Compound	Symmetry	Functional	Result
Sc3RuC4	Immm, No. 71	r2SCAN	volume of the unit cell 184.0 Å³; number of formula units Z 2; volume per atom 11.50 Å³
epsilon-TaN	P-62m, No. 189	r2SCAN	volume of the unit cell (Z = 3) 68.16 Å³; volume per atom 11.36 Å³
Sn4S7O	P1, No. 1	MACE-MPA-0 (machine-learned potential)	volume of the unit cell (Z = 1) 344.4 Å³
zinc-blende CdS	F-43m, No. 216	PBEsol	volume of the unit cell (Z = 4) 198.4 Å³
BaDyCuSe3	Cmcm, No. 63	r2SCAN+rVV10	volume of the unit cell (Z = 4) 608.2 Å³
La3ThO6I	Cmcm, No. 63	r2SCAN	volume of the unit cell (Z = 12) 2781 Å³
Ta10MoWCo8	I4/mmm, No. 139	EAM (force field)	volume of the unit cell (40 atoms) 590.5 Å³; volume per atom 14.76 Å³
ZrTaSnS6	Cm, No. 8	rev-vdW-DF2	volume of the unit cell 392.4 Å³; number of formula units Z 2